rev-vdW-DF2 gives hexagonal tin ditelluride (SnTe2) (P63mc) a volume of the conventional unit cell (Z = 2) of 188.5 Å³.

PBE predicts that rhombohedral Li2Pd3SSe8 (R-3m) has a volume of the conventional unit cell (hexagonal axes, Z = 3) of 918.0 Å³.

PET-MAD-S 1.6 (machine-learned potential) predicts that hexagonal Ta2AsP (P-6m2) has a volume of the conventional unit cell of 66.07 Å³ and a number of formula units Z of 1.

MACE-MPA-0 (machine-learned potential) gives hexagonal ScAl2 (P6/mmm) a volume of the conventional unit cell (3 atoms) of 54.84 Å³ and a volume per atom of 18.28 Å³.